Calculations on MgMnAl2O6 in R3 with r2SCAN+U yield a unit cell volume (hexagonal axes, 30 atoms) of 270.0 Å³. Calculations on monoclinic SnHf₂S₂Se₄ in C2 with r2SCAN+rVV10 yield a unit cell volume of 451.1 Å³, a number of formula units Z of 2 and a volume per atom of 25.06 Å³.